Simulation summary

| crystal | space group | functional | Wannier-Mott exciton binding energy [eV] | Wannier-Mott exciton radius [Å] |
|---|---|---|---|---|
| perovskite rubidium calcium hydride | - | the Wannier-Mott model (on r²SCAN's masses and permittivity) | 0.584 | 4.1 |
| trigonal Ge2SiO6 | P312 | the Wannier-Mott model (on r²SCAN's masses and permittivity) | 0.202 | 9.2 |
| monoclinic barium lead oxide (BaPbO2) | C2/c | the Wannier-Mott model (on r²SCAN's masses and permittivity) | 0.186 | 7.4 |
| HgZnAsO4 | P-1 | the Wannier-Mott model (on r²SCAN's masses and permittivity) | 0.469 | 3.8 |